InGaP2(100) [zincblende (110)]/ZnSnAs2(110) stack by r²SCAN+rVV10 (remark: not checked against measurements) -> barrier height for holes going from InGaP2 to ZnSnAs2 -0.45 eV, barrier height for electrons going from ZnSnAs2 to InGaP2 0.65 eV
NbFe4Ru in F-43m by r2SCAN meta-GGA -> partial DOS of Nb 4d states at E_F per eV and Nb atom 0.85, partial DOS of Fe 3d states at E_F per eV and Fe atom 0.63, partial DOS of Ru 4d states at E_F per eV and Ru atom 0.83
Ca2NaGeO4F in No. 1 by HSE06 hybrid DFT -> calculated energy band gap 5.2 eV
Ti4Mo3 intermetallic in No. 8, under an applied pressure of 5 GPa by r2SCAN meta-GGA -> density of electronic states g(E) within roughly 0.2 eV on either side of the Fermi level 1.066 states/eV per atom
calcium platinum antimonide CaPtSb in No. 62 by r2SCAN meta-GGA -> unscreened Drude ħω_p 3.89 eV, smallest eigenvalue of the unscreened plasma frequency tensor 3.22 eV, first (lowest) plasmon energy 13.74 eV, solar absorptance at zero transmittance 53 %, VLT (10 nm film) 38 %, spectral width of the hyperbolic regime 0.00 eV
CaRhAu intermetallic in No. 74 by r2SCAN meta-GGA -> formation energy from the elements -0.6 eV per atom
C-type RhP3O9 in Cc by r²SCAN shifted to the HSE06 gap -> energy at which direct absorption first reaches 1 per micrometre 4.17 eV, calculated absorption onset relative to the band gap 0.08 eV, energy at which direct absorption first reaches 10 per micrometre 4.44 eV, direct-transition absorption coefficient α(589 nm) 0.00 per μm, maximum theoretical PV efficiency for a 0.5-micrometer-thick absorber (direct absorption only) 0.0 %
Zn2GaMg intermetallic in No. 51, +2% [001] uniaxial strain by HSE06 hybrid DFT -> cell volume per atom 17 Å³ per atom
Y2S2Te in No. 164 by GGA-PBEsol -> m_e* 0.60 m_e
rubidium tetratitanate in No. 12 by HSE06 hybrid DFT -> calculated energy band gap 4.8 eV
ceria (CeO2) in Fm-3m, F on O's site by HSE06 hybrid DFT (remark: further charges may be stable) -> (0/1+) level relative to the valence band maximum 2.97 eV, donor ionization energy (0/1+) 0.54 eV
WPdPt2 in P4/mmm by r2SCAN meta-GGA -> ⟨ε_2^inter⟩ (800–2500 nm) 43
Rb2PtCl6 in Fm-3m, Ni on Pt's site, in the growth that favours it most by r²SCAN+rVV10 with HSE06 band edges (remark: further charges may be stable) -> formation energy (E_F = E_g/2) 1.75 eV
niobium selenide Nb3Se4 in No. 176, Se_i diffusion, path: the easiest by r²SCAN on a learned potential's paths -> migration energy 0.20 eV
Th3SbN3 in No. 136 by r2SCAN meta-GGA -> calculated energy band gap 0.9 eV
InGaAs2(001)–Hf2Si interface by r²SCAN with HSE06 band edges (remark: this method failed its lab check) -> n-type SBH -0.31 eV, p-type SBH 0.83 eV
V2W3Cr2 intermetallic in No. 166 by r2SCAN meta-GGA -> absolute value of eQV_zz/h at the chromium nucleus 2.06 MHz, highest-frequency Cr NQR line 1.03 MHz
titanium nickel silicide TiNiSi3 in No. 65, fixed ZrNiSi3 cell by r2SCAN meta-GGA -> mean nearest-neighbour distance 2.316 Å, Ti-site bond length averaged over the 14 nearest neighbours 2.950 Å
ordered Cd0.125Zn0.875Se in No. 216 by r2SCAN meta-GGA -> κ_ph,a (300 K, r2SCAN BTE) 9.18 W m⁻¹ K⁻¹, phonon thermal conductivity along b at 300 K from r²SCAN Boltzmann transport calculations 9.18 W m⁻¹ K⁻¹, lattice thermal conductivity along the c axis at 300 K (BTE, r2SCAN) 9.18 W m⁻¹ K⁻¹, MFP below which phonons contribute 50% of κ_lat at 300 K (r²SCAN, BTE) 130.5 nm, lattice contribution to the thermal conductivity at 300 K (directional average, single isotope per element, r2SCAN + BTE) 9.56 W m⁻¹ K⁻¹, fractional four-phonon contribution to the inverse lifetime of heat-carrying phonons at 300 K from Boltzmann transport theory at the r2SCAN level 16.0 %
rubidium mercury oxide Rb6HgO2 in No. 162 by r²SCAN+rVV10 -> partial DOS of Hg 5d states at E_F per eV and Hg atom 0.00, partial DOS of O 2p states at E_F per eV and O atom 0.15
ScZr3N4 in R-3m, spin-orbit: if heavy by r²SCAN with the coupling to phonons -> Sommerfeld coefficient γ (r2SCAN, SOC-corrected where applicable) 9.47 mJ/(mol K²)
C6H8Cl2O4Pb2 in No. 14, (010) face, Cl termination above Pb, from the bulk band edges by r²SCAN+rVV10 -> E_vac − E_VBM 7.5 eV
C2/c PrNbO4(010) on P-4m2 Ga2AsP(100) [zincblende (110)] by r²SCAN+rVV10 -> work of separation W_sep 0.659 J/m^2, smallest cross-interface atomic separation 2.00 Å, interfacial dipole -1.07 eV
LiO in P-6m2, +1.5% shear strain between [0001] and [11-20] by GGA-PBEsol -> energy relative to the unstrained structure 0.064 meV/atom, stress in shear 0.162 GPa